Computed values

Crystal	Symmetry	System	Method	Remark	Result
FeNi2	Immm, #71	(013) face, slab: large	RPBE	-	adsorption energy of O by RPBE -0.088 eV
monoclinic HfO2	-	In dopant on a Hf site adjacent to the F interstitial (In_Hf–F_i)	HSE06 hybrid DFT	In_Hf–F_i(0) can rearrange into a lower defect; the host may rearrange around In_Hf–F_i(0); In_Hf–F_i can rearrange into a lower defect	transition level above valence band (0/-2) 1.83 eV; transition level below conduction band (0/-2) 3.85 eV